{"compound": "sodium zinc platinum oxide (Na2ZnPt2O6)", "space_group": "C2/m", "method": "r2SCAN shifted to the HSE06 gap", "refractive index n (λ → ∞)": 2.17, "high-frequency dielectric constant": 4.70, "refractive index at a wavelength of 589 nm": 2.25, "birefringence Δn at long wavelengths": 0.295, "optical anisotropy Δn (589 nm)": 0.337, "Abbe number Vd": 20}